KMgCuSe2 [P2/c] was studied in HLE16, where its theoretical smallest direct gap equals 3.571 eV.
Within DFT (r2SCAN), Mg₃Pb₃S₂Se₄ [P3̄m1] is found to have a theoretical smallest direct gap of 1.228 eV.
BaLuTe2Cl [P4/mmm] was studied in TASK, where its theoretical smallest direct gap equals 2.492 eV.
MgCaLi₂Br₆ [R3] was studied in DFT (PBEsol), where its theoretical smallest direct gap equals 4.376 eV.
ordered GaP₀.₆As₀.₄ [Cm] was studied in hybrid DFT (HSE06), where its theoretical smallest direct gap equals 2.226 eV. Experiment gives GaP0.6As0.4 (alloy, F-43m) a smallest direct gap of 2.16 eV (polycrystal, 1e+17 carriers per cm³, 300 K, electroreflectance).
A sheet of SiSe [Cmc21] (3 layers) was studied in vdW-DF-cx, where its theoretical smallest direct gap equals 1.006 eV.
the (010) Mg₆S₅Se surface [C2/m] (film 16.6 angstroms in thickness) was studied in HSE12s, where its theoretical smallest direct gap equals 2.654 eV.
Be₄CsP₃ [P4/mmm] (+2% [100] uniaxial strain) was studied in DD-r2SCANH, where its theoretical smallest direct gap equals 1.626 eV.